Computed values

When substitutional Li on the Ca site in orthorhombic CaP4O11 (Cmce) (Δμ at the growth limit of lowest defect ΔHf) is calculated with r²SCAN with HSE06 band edges (remark: further charges may be stable), the formation energy with Fermi level at valence band top (charge 0) is 1.11 eV and the formation energy with Fermi level at valence band top (charge -1) is 3.68 eV.

We ran r²SCAN with HSE06 band edges on H in an interstitial position in tetragonal MoIn2O6 (P4_2/mnm) (Δμ at the growth limit of lowest defect ΔHf) (remark: further charges may be stable; Its formation energy is below zero at every Fermi level, so either the crystal takes up this defect in bulk, or a competing phase that would limit it isn't listed) and found that its formation energy with Fermi level at valence band top (charge +1) is -2.48 eV and its formation energy with Fermi level at valence band top (charge 0) is -0.34 eV.